DFT results

Formula	Symmetry	Method	Remark	Result
W₃RuN₄	Fmm2	SevenNet-l3i5 (machine-learned potential)	-	conventional cell volume 670.6 Å³; number of atoms in the cell 64
ZrTiSiGe	Pmmm	DFT-r2SCAN	-	conventional cell volume 68.48 Å³; number of formula units Z 1
CSi₂	C2/m	Tersoff (force field)	-	conventional cell volume 153.4 Å³; number of atoms in the cell 12; volume per atom 12.78 Å³
SrTiGa₄	P6/mmm	DFT-PBEsol	-	conventional cell volume (Z = 1) 121.4 Å³
CaCo₄N₄	I4/m	DFT-r2SCAN	-	conventional cell volume 178.7 Å³; number of formula units Z 2; volume per atom 9.930 Å³
Zn₂Hg₂SSe₃	Cm	MACE-MPA-0 (machine-learned potential)	-	conventional cell volume 419.3 Å³; number of atoms in the cell 16; volume per atom 26.21 Å³
Li₂VNbO₆	R3	DFT-PBEsol	-	conventional cell volume (hexagonal axes) 298.3 Å³; number of atoms in the cell 30
YIn₂₄Al₇N₃₂	P1	r²SCANh	-	conventional cell volume (64 atoms) 913.3 Å³
SnPbSeTe	Cm	SevenNet-l3i5 (machine-learned potential)	-	conventional cell volume 503.5 Å³; number of atoms in the cell 16
ZrSi₃O₈	P3	DFT-PBE	doubtful	conventional cell volume 226.5 Å³; number of atoms in the cell 12
La2PdGa7	P-4m2	DFT-r2SCAN	-	conventional cell volume 199.4 Å³; number of formula units Z 1
AlGa₁₁	Cm	r²SCAN+SOC	-	conventional cell volume (Z = 2) 522.6 Å³
Na₂Ag₃Cl₈	C2/m	r²SCAN+rVV10	-	conventional cell volume 644.0 Å³; number of atoms in the cell 26; volume per atom 24.77 Å³
LaInSe₂	Pmn2₁	DFT-HSE06	-	conventional cell volume 215.1 Å³; number of atoms in the cell 8
BaCaPd2O5	P21	DFT-r2SCAN	-	conventional cell volume 1030 Å³; number of formula units Z 8
Ba5Ga4Se10	Fmm2	r²SCAN+rVV10	-	conventional cell volume (76 atoms) 2151 Å³
Ni₄Bi₃	Cmcm	r²SCAN+rVV10	-	conventional cell volume 483.8 Å³; number of atoms in the cell 28
Fr₂TlAlF₆	Fm3̄m	r²SCAN+D3(BJ)	-	conventional cell volume 752.0 Å³; number of atoms in the cell 40; volume per atom 18.80 Å³
CsH₂AsO₄	P2₁/m	DFT-PBEsol	-	conventional cell volume (Z = 2) 245.6 Å³; volume per atom 15.35 Å³
NpRhIrGaSi	P4/nmm	DFT-r2SCAN	-	conventional cell volume (Z = 2) 174.1 Å³
Ba₃IrO₆	P2₁/c	r²SCAN+rVV10	-	conventional cell volume (40 atoms) 635.6 Å³; volume per atom 15.89 Å³
NaCl-type ThC	-	DFT-r2SCAN	-	conventional cell volume (Z = 4) 154.3 Å³; volume per atom 19.29 Å³
3R-AgInO₂	-	GAM	-	conventional cell volume (hexagonal axes) 191.0 Å³; number of atoms in the cell 12; volume per atom 15.91 Å³
CsMgAlF₆	Imma	DFT-HSE06	-	conventional cell volume 516.2 Å³; number of atoms in the cell 36